DFT results

Fe5NiGa2 (space group I4/mmm) was studied in GGA-PBEsol, where its cell volume (Z = 2) equals 184.8 Å³.

Within HSEsol, BaAg₂As₂ (space group I4/mmm, #139) is found to have a cell volume of 226.2 Å³ and a number of atoms in the cell of 10.

Within r2SCAN+U, BaNi₂(AsO₄)₂ (space group R3̄, #148) is found to have a cell volume (hexagonal axes, Z = 3) of 504.7 Å³ and a volume per atom of 12.94 Å³.

Within HSEsol, HgSn₂Se₃ (space group R3m, #160) is found to have a cell volume (hexagonal axes) of 495.0 Å³ and a number of formula units Z of 3.

BaCaPtAs₂ (space group C2/m, #12) was studied in r²SCAN, where its cell volume equals 543.4 Å³ and its number of formula units Z equals 4.

LiTl₂FeCl₆ (space group P2₁/c, #14) was studied in r2SCAN+U+rVV10, where its cell volume equals 467.0 Å³ and its number of formula units Z equals 2.

Sr₃AsP (space group Pmmn, #59) was studied in GGA-PBEsol, where its cell volume (10 atoms) equals 312.2 Å³.

Within rigid-ion Morse (force field), MgGeO₃ (space group C2/m, #12) is found to have a cell volume of 221.6 Å³ and a number of formula units Z of 4.

Within GGA-PBEsol, Pt₁₆ZrBi (space group C2/m, #12) is found to have a cell volume of 565.3 Å³ and a number of atoms in the cell of 36.

Within r2SCAN+rVV10, SrPtAs (space group P6₃/mmc, #194) is found to have a cell volume (6 atoms) of 139.9 Å³.

Within GGA-PBEsol, V₆CrOsRu₄ (space group Immm, #71) is found to have a cell volume of 310.6 Å³ and a number of formula units Z of 2.

SnSb₂O₇ (space group Cmmm, #65) was studied in r2SCAN+rVV10, where its cell volume (20 atoms) equals 274.8 Å³.

V₅W₂Cr (space group I4/mmm, #139) was studied in r²SCAN, where its cell volume equals 219.2 Å³ and its number of formula units Z equals 2.

Ga₃As₂PO₁₂ (space group C2, #5) was studied in MACE-MPA-0 (machine-learned potential), where its cell volume equals 527.1 Å³ and its number of formula units Z equals 2.

Within PET-OMAD-S+D3(BJ) (machine-learned potential), NbOI2 (space group C2) is found to have a cell volume (16 atoms) of 397.8 Å³.

Within r²SCAN, CsNbF₃ (space group Pm3̄m, #221) is found to have a cell volume of 83.79 Å³ and a number of formula units Z of 1.